Calculated properties

Calculations on monoclinic potassium thorium oxide K2ThO3 [C2/m] with GGA-PBE yield a theoretical density of 5.20 g/cm³, an energy relative to the most stable decomposition products of -146 meV per atom and a cohesive energy per atom of 5.49 eV per atom. In the lab, K2ThO3 (monoclinic, Li2TiO3 type, C2/c) shows a density of 5.4 g/cm³ (experimental density).

With r²SCAN, we obtain for CuPt-ordered In2SbAs a theoretical density of 5.56 g/cm³, an energy relative to the most stable decomposition products of 29 meV per atom, a cohesive energy per atom of 2.84 eV per atom and a total DOS at the Fermi energy of 0.01 per eV per atom.

Calculations on cubic tricesium antimonide [Fm-3m] (uniaxial strain ∥ [110]: -2.4%) with GGA-PBEsol yield a theoretical density of 4.709 g/cm³, a mean nearest-neighbour (NN) spacing of 3.892 Å, a min. Sb–1NN distance of 3.890 Å, a distance from antimony to the furthest atom in its first coordination sphere of 3.926 Å and an average strain perpendicular to the loading direction of 0.857 %. When unstrained Cs3Sb (cubic, Fm-3m) is measured, the density is 4.4 g/cm³.

Calculations on Rb2NiMnBr6 [P4/mbm] with r2SCAN+U+rVV10 yield a theoretical density of 4.49 g/cm³.